Calculated properties

compound; symmetry; case; theory; result
Heusler Cu₂InLa; -; -; r²SCAN; "C_v(50 K) 55.6 J/(mol K); C_v(100 K) 84.0 J/(mol K); C_v(200 K) 95.2 J/(mol K); C_v(298 K) 97.6 J/(mol K); C_v(600 K) 99.2 J/(mol K); C_v(1000 K) 99.6 J/(mol K)"
OSi₂Ti₅; C2/m; -; PET-MAD, harmonic, on a structure that the potential relaxed and DFT didn't; "first phononic band gap edge ratio from a machine-learned interatomic potential (upper/lower, 1 when there is no gap) 1.09; ZPE (MLIP) 52.2 meV atom⁻¹; S_vib (298 K, MLIP) 168.8 J/(mol K)"
RhRu₂Sc₃; P4/mmm; -; r²SCAN; "hull distance 1 meV atom⁻¹; atomisation energy per atom 5.78 eV per atom; D(E_F) 0.52 per eV per atom; bare Sommerfeld coefficient 7.38 mJ/(mol K²); mass per unit volume 7.45 g/cc"
Nb₂O₆Sc; P2₁/c; (010) slab, t_film = 4.8 Å; PBEsol+DMFT; Sommerfeld coefficient γ 6.048 mJ/(mol K²)